Simulation summary

Crystal, Symmetry, Case, Functional, Fermi-referenced E_B [eV], Core-level binding energy shift [eV], Initial-state shift [eV], Final-state contribution to the core-level shift [eV]
β1-Cu3Al, -, "Cu 2p core level, reference: copper, in space group 225", DFT-r2SCAN, 933.39, 0.69, 0.58, 0.11
B19 MoRh, Pmma, "Mo 3d core level, reference: molybdenum, in space group 229", DFT-r2SCAN, 227.47, -0.43, -0.25, -0.18
G-phase Ti6Ni7Al16, -, "Ni 2p core level, reference: NiAl, in space group 221", DFT-r2SCAN, 853.26, 0.46, 0.41, 0.05
CoNiSi4, #123, "Co 2p core level, reference: CoTe2, in space group 164", DFT-r2SCAN, 779.01, 0.95, 0.70, 0.25
BaVSe2S, #38, "Se 3d core level, reference: 2H-NbSe2, in space group 194", DFT-r2SCAN, 52.62, -0.48, -0.37, -0.12